Q: What does WC give for Zn5S3Se2 in R-3m?
A: The cell volume (hexagonal axes, 30 atoms) is 501.9 Å³.

Task: estimate the DFT (LDA) result for Al2PSb in #166.
Answer: conventional cell volume (hexagonal axes) 227.2 Å³, number of formula units Z 3 and volume per atom 18.93 Å³

Task: estimate the PET-OMat-S (machine-learned potential) result for vacancy-ordered double perovskite cesium hexabromoplatinate.
Answer: conventional cell volume (36 atoms) 1352 Å³ and volume per atom 37.54 Å³

Task: estimate the r2SCAN+rVV10 result for AuLuS2 in #194.
Answer: unit cell volume (8 atoms) 196.9 Å³

Q: What does DFT-r2SCAN give for NiBaTe2 in #63?
A: The cell volume V (Z = 4) is 524.0 Å³.

Q: What does DFT-PBE give for Heusler AlRu2Nb?
A: The unit cell volume is 236.5 Å³, the number of formula units Z is 4 and the volume per atom is 14.78 Å³.

Task: estimate the MACE-MPA-0 (machine-learned potential) result for ordered InGa0.5Al0.5O3 in #8.
Answer: unit-cell volume (20 atoms) 232.4 Å³ and volume per atom 11.62 Å³

Q: What does DFT-r2SCAN give for ordered CdSiP0.5Sb1.5 in #5?
A: The unit cell volume is 444.4 Å³ and the number of atoms in the cell is 16.

Q: What does DFT-PBEsol give for CaBaPH in #186?
A: The unit-cell volume is 204.6 Å³, the number of formula units Z is 2 and the volume per atom is 25.58 Å³.

Q: What does r2SCAN+rVV10 give for C13H12N2O2 in #2?
A: The unit cell volume is 527.2 Å³, the number of formula units Z is 2 and the volume per atom is 9.090 Å³.

Task: estimate the PET-MAD-S 1.6 (machine-learned potential) result for SnCdLi in #194.
Answer: volume of the unit cell (Z = 2) 133.9 Å³

Task: estimate the WC result for delta-hafnium nitride.
Answer: volume of the unit cell (8 atoms) 91.79 Å³

Task: estimate the DFT-r2SCAN result for rhombohedral samarium oxyfluoride.
Answer: conventional cell volume (hexagonal axes, 18 atoms) 255.8 Å³

Task: estimate the DFT-r2SCAN result for Sn2Hg3Se2Te3 in R3m.
Answer: volume of the unit cell (hexagonal axes) 834.2 Å³ and number of atoms in the cell 30

Task: estimate the DFT-PBEsol result for RuNiBaGe2 in #119.
Answer: unit-cell volume 199.3 Å³, number of formula units Z 2 and volume per atom 19.93 Å³

Q: What does DFT (LDA) give for SnPdS4 in #10 (remark: doubtful: it relaxed to a cell whose proportions differ from the given one's by over 8%)?
A: The volume of the conventional unit cell is 110.6 Å³ and the number of atoms in the cell is 6.

Task: estimate the DFT (LDA) result for AlSc2Cs3Sb3H3 in #146.
Answer: unit cell volume (hexagonal axes) 1056 Å³, number of formula units Z 3 and volume per atom 29.33 Å³

Q: What does DFT-r2SCAN give for CoCaSi2 in #63?
A: The unit cell volume (16 atoms) is 262.4 Å³.

Task: estimate the BEEF-vdW result for YAl2 (yttrium dialuminide) in #194.
Answer: volume of the conventional unit cell 243.0 Å³, number of formula units Z 4 and volume per atom 20.25 Å³

Task: estimate the HSE06+D3(BJ) result for C12H16Cl2CuN4O2 in #2.
Answer: cell volume (Z = 1) 366.2 Å³

Q: What does r2SCAN+rVV10 give for Sn3Te4 in #166?
A: The volume of the unit cell (hexagonal axes, Z = 3) is 667.4 Å³.

Q: What does DFT-PBE give for tetragonal SrSnO3 in I4/mcm?
A: The unit cell volume is 274.3 Å³ and the number of atoms in the cell is 20.

Task: estimate the rSCAN result for Al2PbSrO6 in #225.
Answer: unit cell volume (40 atoms) 426.2 Å³

Task: estimate the r2SCAN+D3(BJ)-ATM result for CS14 in #166.
Answer: unit cell volume (hexagonal axes) 1162 Å³ and number of formula units Z 3

Task: estimate the MACE-MPA-0 (machine-learned potential) result for PbNi3 in #194.
Answer: unit cell volume 111.4 Å³ and number of formula units Z 2

Task: estimate the DFT-PBEsol result for Cs2SeO3 (cesium selenite) in #150.
Answer: unit cell volume (12 atoms) 295.3 Å³ and volume per atom 24.61 Å³

Q: What does r2SCAN+rVV10 give for FeCoZnCuS4 in #115?
A: The unit-cell volume is 142.3 Å³ and the number of formula units Z is 1.

Q: What does CAM-B3LYP give for ordered PbS0.6Se0.4 in #166?
A: The volume of the conventional unit cell (hexagonal axes) is 854.5 Å³ and the number of atoms in the cell is 30.

Q: What does DFT-PBEsol give for Si6GeCSn4 in #5?
A: The unit cell volume is 538.0 Å³, the number of formula units Z is 2 and the volume per atom is 22.42 Å³.

Task: estimate the r2SCAN+rVV10 result for FeMnSe2 in #33.
Answer: cell volume (16 atoms) 373.8 Å³

Task: estimate the DFT (LDA) result for AuRbSe in #63.
Answer: unit-cell volume 350.6 Å³ and number of atoms in the cell 12

Task: estimate the DFT-PBEsol result for NbLi7O6 in #146.
Answer: conventional cell volume (hexagonal axes, 42 atoms) 384.4 Å³ and volume per atom 9.152 Å³